First-principles data

DFT-r2SCAN run on GdY15O24 (C2, no. 5) finished: electric field gradient (EFG) V_zz at gadolinium nuclei = -14.2 ×10²¹ V/m², EFG asymmetry parameter η at the Gd site = 0.48, magnitude of the Gd quadrupole coupling constant = 436 MHz, highest zero-field quadrupole resonance frequency of the Gd nuclei = 226 MHz
DFT-r2SCAN run on ScNiB2 (Pnma, no. 62) finished: electric field gradient (EFG) V_zz at scandium nuclei = -0.96 ×10²¹ V/m², EFG asymmetry parameter η at the Sc site = 0.07, magnitude of the Sc quadrupole coupling constant = 5.10 MHz, highest zero-field quadrupole resonance frequency of the Sc nuclei = 1.09 MHz, electric field gradient (EFG) V_zz at nickel nuclei = -0.79 ×10²¹ V/m², EFG asymmetry parameter η at the Ni site = 0.90
r2SCAN+U run on BiCoF5 (C2/c, no. 15) finished: electric field gradient (EFG) V_zz at bismuth nuclei = -16.9 ×10²¹ V/m², EFG asymmetry parameter η at the Bi site = 0.31, magnitude of the Bi quadrupole coupling constant = 173 MHz, highest zero-field quadrupole resonance frequency of the Bi nuclei = 28.6 MHz, electric field gradient (EFG) V_zz at cobalt nuclei = -9.67 ×10²¹ V/m², EFG asymmetry parameter η at the Co site = 0.41
DFT-r2SCAN run on Ba5Sr2Ca (Pmc2_1, no. 26) finished: electric field gradient (EFG) V_zz at calcium nuclei = -0.74 ×10²¹ V/m², EFG asymmetry parameter η at the Ca site = 0.64, magnitude of the Ca quadrupole coupling constant = 0.726 MHz, highest zero-field quadrupole resonance frequency of the Ca nuclei = 0.149 MHz
DFT-r2SCAN run on HfZr6Al (P4/mmm, no. 123) finished: electric field gradient (EFG) V_zz at hafnium nuclei = 1.81 ×10²¹ V/m², EFG asymmetry parameter η at the Hf site = 0.00, magnitude of the Hf quadrupole coupling constant = 147 MHz, highest zero-field quadrupole resonance frequency of the Hf nuclei = 31.6 MHz, electric field gradient (EFG) V_zz at aluminum nuclei = -0.83 ×10²¹ V/m², EFG asymmetry parameter η at the Al site = 0.00
r2SCAN+rVV10 run on Rb2Cu2ThTe4 (C2/m, no. 12) finished: electric field gradient (EFG) V_zz at rubidium nuclei = -2.08 ×10²¹ V/m², EFG asymmetry parameter η at the Rb site = 0.03, magnitude of the Rb quadrupole coupling constant = 6.72 MHz, highest zero-field quadrupole resonance frequency of the Rb nuclei = 3.36 MHz, electric field gradient (EFG) V_zz at copper nuclei = 1.65 ×10²¹ V/m², EFG asymmetry parameter η at the Cu site = 0.60
DFT-r2SCAN run on YNi4B (P6/mmm) finished: electric field gradient (EFG) V_zz at boron nuclei = -0.55 ×10²¹ V/m², EFG asymmetry parameter η at the B site = 0.00, magnitude of the B quadrupole coupling constant = 0.540 MHz, highest zero-field quadrupole resonance frequency of the B nuclei = 0.270 MHz
DFT-r2SCAN run on TiFePd2 (P4/mmm, no. 123) finished: electric field gradient (EFG) V_zz at palladium nuclei = -4.93 ×10²¹ V/m², EFG asymmetry parameter η at the Pd site = 0.47, magnitude of the Pd quadrupole coupling constant = 78.6 MHz, highest zero-field quadrupole resonance frequency of the Pd nuclei = 22.7 MHz
r2SCAN+rVV10 run on C18H10Cr2O6 (P2_1/c, no. 14) finished: electric field gradient (EFG) V_zz at chromium nuclei = 3.33 ×10²¹ V/m², EFG asymmetry parameter η at the Cr site = 0.25, magnitude of the Cr quadrupole coupling constant = 12.1 MHz, highest zero-field quadrupole resonance frequency of the Cr nuclei = 6.10 MHz
DFT-r2SCAN run on Y4MgAl3 (P4/mmm) finished: electric field gradient (EFG) V_zz at yttrium nuclei = -0.57 ×10²¹ V/m², EFG asymmetry parameter η at the Y site = 0.74, electric field gradient (EFG) V_zz at magnesium nuclei = 0.32 ×10²¹ V/m², EFG asymmetry parameter η at the Mg site = 0.00, magnitude of the Mg quadrupole coupling constant = 1.54 MHz, highest zero-field quadrupole resonance frequency of the Mg nuclei = 0.463 MHz
DFT-r2SCAN run on Ca4AgAuN2 (Amm2, no. 38) finished: electric field gradient (EFG) V_zz at silver nuclei = 5.55 ×10²¹ V/m²
DFT-r2SCAN run on Ba2SiO2S2 (P21/m) finished: electric field gradient (EFG) V_zz at silicon nuclei = -2.56 ×10²¹ V/m², EFG asymmetry parameter η at the Si site = 0.75, electric field gradient (EFG) V_zz at oxygen nuclei = 2.97 ×10²¹ V/m², EFG asymmetry parameter η at the O site = 0.16, magnitude of the O quadrupole coupling constant = 1.84 MHz, highest zero-field quadrupole resonance frequency of the O nuclei = 0.549 MHz
DFT-r2SCAN run on Sc3Pd2Zn (P4/mmm) finished: electric field gradient (EFG) V_zz at palladium nuclei = -2.31 ×10²¹ V/m², EFG asymmetry parameter η at the Pd site = 0.00, magnitude of the Pd quadrupole coupling constant = 36.9 MHz, highest zero-field quadrupole resonance frequency of the Pd nuclei = 11.1 MHz, electric field gradient (EFG) V_zz at zinc nuclei = 1.58 ×10²¹ V/m², EFG asymmetry parameter η at the Zn site = 0.00
DFT-r2SCAN run on GaSnTaO6 (P-31c, no. 163) finished: electric field gradient (EFG) V_zz at tantalum nuclei = 10.7 ×10²¹ V/m², EFG asymmetry parameter η at the Ta site = 0.00, magnitude of the Ta quadrupole coupling constant = 821 MHz, highest zero-field quadrupole resonance frequency of the Ta nuclei = 176 MHz, electric field gradient (EFG) V_zz at oxygen nuclei = 7.59 ×10²¹ V/m², EFG asymmetry parameter η at the O site = 0.75
DFT-r2SCAN run on Sr2Rh4SbAs3 (P-4m2, no. 115) finished: electric field gradient (EFG) V_zz at strontium nuclei = 1.36 ×10²¹ V/m², EFG asymmetry parameter η at the Sr site = 0.77, magnitude of the Sr quadrupole coupling constant = 10.1 MHz, highest zero-field quadrupole resonance frequency of the Sr nuclei = 1.59 MHz, electric field gradient (EFG) V_zz at antimony nuclei = -21.8 ×10²¹ V/m², EFG asymmetry parameter η at the Sb site = 0.00
r2SCAN+rVV10 run on K2AgPSe4 (Fddd, no. 70) finished: electric field gradient (EFG) V_zz at potassium nuclei = -1.64 ×10²¹ V/m², EFG asymmetry parameter η at the K site = 0.36, magnitude of the K quadrupole coupling constant = 2.39 MHz, highest zero-field quadrupole resonance frequency of the K nuclei = 1.22 MHz, electric field gradient (EFG) V_zz at silver nuclei = -3.58 ×10²¹ V/m², EFG asymmetry parameter η at the Ag site = 0.35
r2SCAN+rVV10 run on PdPtTe3 (R-3, no. 148) finished: electric field gradient (EFG) V_zz at tellurium nuclei = -28.6 ×10²¹ V/m², EFG asymmetry parameter η at the Te site = 0.13
DFT-r2SCAN run on Ca5Mg (Cmmm, no. 65) finished: electric field gradient (EFG) V_zz at magnesium nuclei = 0.04 ×10²¹ V/m², EFG asymmetry parameter η at the Mg site = 0.14, magnitude of the Mg quadrupole coupling constant = 0.210 MHz, highest zero-field quadrupole resonance frequency of the Mg nuclei = 0.063 MHz
DFT-r2SCAN run on Mg2AgGa9 (P4/mmm, no. 123) finished: electric field gradient (EFG) V_zz at magnesium nuclei = 0.01 ×10²¹ V/m², electric field gradient (EFG) V_zz at silver nuclei = 0.34 ×10²¹ V/m², EFG asymmetry parameter η at the Ag site = 0.00
DFT-r2SCAN run on CaYZn2Al2 (P-3m1, no. 164) finished: electric field gradient (EFG) V_zz at calcium nuclei = -1.66 ×10²¹ V/m², EFG asymmetry parameter η at the Ca site = 0.00, magnitude of the Ca quadrupole coupling constant = 1.63 MHz, highest zero-field quadrupole resonance frequency of the Ca nuclei = 0.350 MHz, electric field gradient (EFG) V_zz at yttrium nuclei = 1.00 ×10²¹ V/m², EFG asymmetry parameter η at the Y site = 0.00
DFT-r2SCAN run on Pd2AgSb2 (C2/m, no. 12) finished: electric field gradient (EFG) V_zz at antimony nuclei = 6.13 ×10²¹ V/m², EFG asymmetry parameter η at the Sb site = 0.59, magnitude of the Sb quadrupole coupling constant = 80.5 MHz, highest zero-field quadrupole resonance frequency of the Sb nuclei = 22.8 MHz
DFT-r2SCAN run on Cu3(AsF6)F6 (Im-3m, no. 229) finished: electric field gradient (EFG) V_zz at copper nuclei = -10.5 ×10²¹ V/m², EFG asymmetry parameter η at the Cu site = 0.00, magnitude of the Cu quadrupole coupling constant = 55.7 MHz, highest zero-field quadrupole resonance frequency of the Cu nuclei = 27.9 MHz, electric field gradient (EFG) V_zz at arsenic nuclei = 0.00 ×10²¹ V/m²
r2SCAN+rVV10 run on CsTlZnBr4 (P2_1/m, no. 11) finished: electric field gradient (EFG) V_zz at zinc nuclei = 0.92 ×10²¹ V/m², EFG asymmetry parameter η at the Zn site = 0.34, magnitude of the Zn quadrupole coupling constant = 2.71 MHz, highest zero-field quadrupole resonance frequency of the Zn nuclei = 0.796 MHz
DFT-r2SCAN run on PbLuCuSe3 (Cmcm, no. 63) finished: electric field gradient (EFG) V_zz at copper nuclei = 1.32 ×10²¹ V/m², EFG asymmetry parameter η at the Cu site = 0.47, magnitude of the Cu quadrupole coupling constant = 7.02 MHz, highest zero-field quadrupole resonance frequency of the Cu nuclei = 3.63 MHz
r2SCAN+rVV10 run on KLi2PSe4 (I-42m, no. 121) finished: electric field gradient (EFG) V_zz at potassium nuclei = 0.089 ×10²¹ V/m², EFG asymmetry parameter η at the K site = 0.00, magnitude of the K quadrupole coupling constant = 0.130 MHz, highest zero-field quadrupole resonance frequency of the K nuclei = 0.065 MHz, electric field gradient (EFG) V_zz at lithium nuclei = 0.129 ×10²¹ V/m², EFG asymmetry parameter η at the Li site = 0.00
r2SCAN+rVV10 run on CsPbScI6 (P312, no. 149) finished: electric field gradient (EFG) V_zz at scandium nuclei = -0.35 ×10²¹ V/m², EFG asymmetry parameter η at the Sc site = 0.00, magnitude of the Sc quadrupole coupling constant = 1.87 MHz, highest zero-field quadrupole resonance frequency of the Sc nuclei = 0.401 MHz, electric field gradient (EFG) V_zz at iodine nuclei = -19.7 ×10²¹ V/m², EFG asymmetry parameter η at the I site = 0.47
DFT-r2SCAN run on Co2RhGa3 (P4/mmm, no. 123) finished: electric field gradient (EFG) V_zz at cobalt nuclei = -2.08 ×10²¹ V/m², EFG asymmetry parameter η at the Co site = 0.00, magnitude of the Co quadrupole coupling constant = 21.1 MHz, highest zero-field quadrupole resonance frequency of the Co nuclei = 4.52 MHz, electric field gradient (EFG) V_zz at rhodium nuclei = 1.72 ×10²¹ V/m², EFG asymmetry parameter η at the Rh site = 0.00
DFT-r2SCAN run on Zr4IrGa (I422, no. 97) finished: electric field gradient (EFG) V_zz at zirconium nuclei = 8.04 ×10²¹ V/m², EFG asymmetry parameter η at the Zr site = 0.62, magnitude of the Zr quadrupole coupling constant = 34.2 MHz, highest zero-field quadrupole resonance frequency of the Zr nuclei = 9.64 MHz, electric field gradient (EFG) V_zz at gallium nuclei = 4.65 ×10²¹ V/m², EFG asymmetry parameter η at the Ga site = 0.00
DFT-r2SCAN run on CaAg2Au4Sn (R-3m) finished: electric field gradient (EFG) V_zz at calcium nuclei = 0.59 ×10²¹ V/m², EFG asymmetry parameter η at the Ca site = 0.00, magnitude of the Ca quadrupole coupling constant = 0.586 MHz, highest zero-field quadrupole resonance frequency of the Ca nuclei = 0.126 MHz, electric field gradient (EFG) V_zz at silver nuclei = -1.37 ×10²¹ V/m², EFG asymmetry parameter η at the Ag site = 0.00
DFT-r2SCAN run on BaRhIn (C2/m, no. 12) finished: electric field gradient (EFG) V_zz at indium nuclei = 15.9 ×10²¹ V/m², EFG asymmetry parameter η at the In site = 0.38, magnitude of the In quadrupole coupling constant = 296 MHz, highest zero-field quadrupole resonance frequency of the In nuclei = 48.7 MHz
r2SCAN+U run on NiAu2InO6 (C2/c, no. 15) finished: electric field gradient (EFG) V_zz at nickel nuclei = 2.02 ×10²¹ V/m², magnitude of the Ni quadrupole coupling constant = 7.93 MHz, highest zero-field quadrupole resonance frequency of the Ni nuclei = 4.00 MHz, electric field gradient (EFG) V_zz at indium nuclei = 14.2 ×10²¹ V/m², EFG asymmetry parameter η at the In site = 0.31
DFT-r2SCAN run on Ba13Mg2 (P-1, no. 2) finished: electric field gradient (EFG) V_zz at magnesium nuclei = 0.47 ×10²¹ V/m², EFG asymmetry parameter η at the Mg site = 0.89, magnitude of the Mg quadrupole coupling constant = 2.24 MHz, highest zero-field quadrupole resonance frequency of the Mg nuclei = 0.603 MHz